DFT results

* inverse spinel MgGa2O4 [Imma], conduction-band electrons: r2SCAN + SOC Seebeck coefficient at 900 K and a carrier concentration of 1e+18 cm⁻³ -477 uV/K, Seebeck coefficient at 900 K and a carrier concentration of 1e+19 cm⁻³ -282 uV/K, Seebeck coefficient at 900 K and a carrier concentration of 1e+20 cm⁻³ -114 uV/K
* Bi2In4S9 [P2_1/m], conduction-band electrons: HSE06 + SOC Seebeck coefficient at 900 K and a carrier concentration of 1e+18 cm⁻³ -643 uV/K, Seebeck coefficient at 900 K and a carrier concentration of 1e+19 cm⁻³ -445 uV/K, Seebeck coefficient at 900 K and a carrier concentration of 1e+20 cm⁻³ -247 uV/K, Seebeck coefficient at 900 K and a carrier concentration of 1e+21 cm⁻³ -61 uV/K
* Sr2Sc2(B2O5)(BO3)2 [P-1], electrons: HSE06 + SOC (remark: The electrons are so heavy that they may hop rather than move in bands, which the calculation assumes) Seebeck coefficient at 900 K and a carrier concentration of 1e+18 cm⁻³ -844 uV/K, Seebeck coefficient at 900 K and a carrier concentration of 1e+19 cm⁻³ -645 uV/K, Seebeck coefficient at 900 K and a carrier concentration of 1e+20 cm⁻³ -447 uV/K, Seebeck coefficient at 900 K and a carrier concentration of 1e+21 cm⁻³ -251 uV/K
* BiTaF8 [P2_1/m], hole transport: r2SCAN + SOC (remark: The holes are so heavy that they may hop rather than move in bands, which the calculation assumes) Seebeck coefficient at 900 K and a carrier concentration of 1e+18 cm⁻³ 830 uV/K, Seebeck coefficient at 900 K and a carrier concentration of 1e+19 cm⁻³ 632 uV/K, Seebeck coefficient at 900 K and a carrier concentration of 1e+20 cm⁻³ 433 uV/K, Seebeck coefficient at 900 K and a carrier concentration of 1e+21 cm⁻³ 232 uV/K
* Ca3Al2O6 [I4/mmm], holes: HSE06 + SOC Seebeck coefficient at 900 K and a carrier concentration of 1e+18 cm⁻³ 666 uV/K, Seebeck coefficient at 900 K and a carrier concentration of 1e+19 cm⁻³ 468 uV/K, Seebeck coefficient at 900 K and a carrier concentration of 1e+20 cm⁻³ 273 uV/K, Seebeck coefficient at 900 K and a carrier concentration of 1e+21 cm⁻³ 111 uV/K
* SbAsTeSe2 [R3m], electrons: HSE06 + SOC Seebeck coefficient at 900 K and a carrier concentration of 1e+18 cm⁻³ -83 uV/K, Seebeck coefficient at 900 K and a carrier concentration of 1e+19 cm⁻³ -233 uV/K, Seebeck coefficient at 900 K and a carrier concentration of 1e+20 cm⁻³ -167 uV/K
* GeSb2Te4 [Pbam], conduction-band electrons: HSE06 + SOC Seebeck coefficient at 900 K and a carrier concentration of 1e+18 cm⁻³ -58 uV/K, Seebeck coefficient at 900 K and a carrier concentration of 1e+19 cm⁻³ -150 uV/K, Seebeck coefficient at 900 K and a carrier concentration of 1e+20 cm⁻³ -220 uV/K, Seebeck coefficient at 900 K and a carrier concentration of 1e+21 cm⁻³ -91 uV/K
* Ba2GaSbO [P2_1/m], hole transport: HSE06 + SOC Seebeck coefficient at 900 K and a carrier concentration of 1e+18 cm⁻³ -68 uV/K, Seebeck coefficient at 900 K and a carrier concentration of 1e+19 cm⁻³ 301 uV/K, Seebeck coefficient at 900 K and a carrier concentration of 1e+20 cm⁻³ 243 uV/K, Seebeck coefficient at 900 K and a carrier concentration of 1e+21 cm⁻³ 69 uV/K